{"compound": "Ge2SeS", "space_group": "Pmc21", "system": "temperature: 900, bands: hse06, carriers: electrons, doping: 19", "method": "r²SCAN's bands fitted to HSE06's (with spin-orbit coupling)", "band gap of the bands used, in HSE06 with spin-orbit coupling [eV]": 1.51}